compound	space group	case	theory	lattice thermal conductivity within one 100 nm grain (a) [W/(m K)]	lattice thermal conductivity within one 100 nm grain (b) [W/(m K)]	lattice thermal conductivity within one 100 nm grain (c) [W/(m K)]
CaGa₂P₂	P6₃/mmc	T/K = 600	r2SCAN	3.7	3.7	2.9